## tetragonal Fe₅Ga₂Si (I4/mmm, no. 139), biaxially strained by -1.5% in the (001) plane
DFT (PBEsol) results
perpendicular strain ε_⊥ along the (001) normal: 1.710 %

## tetragonal MoRh (P4/mmm, no. 123), biaxially strained by -1.6% in the (001) plane
DFT (r2SCAN) results
perpendicular strain ε_⊥ along the (001) normal: 1.397 %